Crystal, Symmetry, Theory, Remark, Result
Sc2RuPd, P4/mmm, PET-MAD-S 1.6 (machine-learned potential), -, unit cell volume 67.93 Å³; number of atoms in the cell 4
B2 GdCu, -, GGA-PBE, -, unit cell volume 43.34 Å³; number of atoms in the cell 2; volume per atom 21.67 Å³
Mg2Zn2S3Te, R3m, HSE06, -, unit cell volume (hexagonal axes) 566.8 Å³; number of formula units Z 3; volume per atom 23.62 Å³
Sr2Mn2O5, Pbam, r²SCAN, -, unit-cell volume (18 atoms) 224.3 Å³
Fe2Zn, P-3m1, r²SCAN, -, volume of the conventional unit cell (Z = 1) 36.21 Å³
Ba2TlTaO6, Fm-3m, PET-OMat-S (machine-learned potential), -, volume of the unit cell 619.5 Å³; number of formula units Z 4; volume per atom 15.49 Å³
SiF4 (tetrafluorosilane), C2/c, vdW-DF-C09, -, conventional cell volume (20 atoms) 234.3 Å³
ZrTi3Si3Ge, Pm, GGA-PBE, -, cell volume 129.0 Å³; number of atoms in the cell 8
LaAu2InO4, P-1, r²SCAN, -, unit cell volume (64 atoms) 991.4 Å³
CsKTiF6, P312, r2SCAN+D3(BJ), -, unit cell volume (9 atoms) 190.9 Å³; volume per atom 21.21 Å³
Na2AgAs, Cmcm, HSEsol, -, unit-cell volume (16 atoms) 360.6 Å³
TiHf4AlC2, P-6m2, GGA-PBEsol, -, volume of the conventional unit cell (8 atoms) 130.5 Å³
Ta2MnOs, P4/mmm, PET-OMat-S (machine-learned potential), -, unit cell volume (Z = 1) 61.27 Å³
W4NiSi8P16, R3m, r2SCAN+rVV10, -, "volume of the unit cell (hexagonal axes, 87 atoms) 1567 Å³"
CuGeAsSe, Pca2_1, r2SCAN+rVV10, -, volume of the unit cell (16 atoms) 343.7 Å³
RuTlOCl4, C2/m, r2SCAN+rVV10, -, unit cell volume 293.0 Å³; number of atoms in the cell 14; volume per atom 20.93 Å³
ZrVN2, P4/mmm, LDA, doubtful, cell volume V (Z = 1) 40.69 Å³
KGaGeAs2, R3m, r2SCAN+rVV10, -, "unit cell volume (hexagonal axes, 15 atoms) 375.0 Å³; volume per atom 25.00 Å³"
LiZn2GaS4, I-42m, SevenNet-l3i5 (machine-learned potential), -, unit-cell volume (16 atoms) 323.5 Å³; volume per atom 20.22 Å³
Ta2Nb5, I4/mmm, r2SCAN+D3(BJ)+SOC, -, unit cell volume (14 atoms) 248.2 Å³
Al2Ga3N4P, Imm2, r²SCAN, -, unit cell volume (20 atoms) 250.5 Å³
WPt2In, P4/mmm, LDA, -, cell volume V 63.47 Å³; number of atoms in the cell 4
CdMg2SeTe2, C222, r²SCAN, -, unit cell volume 339.2 Å³; number of formula units Z 2; volume per atom 28.26 Å³
B2 ruthenium monosilicide, -, GGA-PBE, -, unit cell volume (Z = 1) 25.32 Å³
PbBiScTe4, I-4m2, r²SCAN, -, conventional cell volume 487.5 Å³; number of atoms in the cell 14; volume per atom 34.82 Å³
Ti2CoIrRh2, P2/c, r²SCAN, -, volume of the unit cell (24 atoms) 329.9 Å³
Zn5S2Se2Te, I-4m2, SevenNet-l3i5+D3(BJ) (machine-learned potential), -, unit cell volume (20 atoms) 448.7 Å³; volume per atom 22.43 Å³
half-Heusler NbRuSb, F-43m, r2SCANh, -, volume of the unit cell (Z = 4) 231.4 Å³; volume per atom 19.29 Å³
Ni2SbTe3, P2_1, r2SCAN+rVV10, -, unit-cell volume (12 atoms) 254.0 Å³; volume per atom 21.17 Å³
Sr2GaAlSi2, Pmm2, r²SCAN, -, unit cell volume (6 atoms) 146.5 Å³
MnCo2PtN, P4/mmm, r²SCAN, -, volume of the unit cell (Z = 1) 56.75 Å³; volume per atom 11.35 Å³
YbPu(BO3)2, R-3, r2SCAN+U, -, "unit cell volume (hexagonal axes, 30 atoms) 369.3 Å³"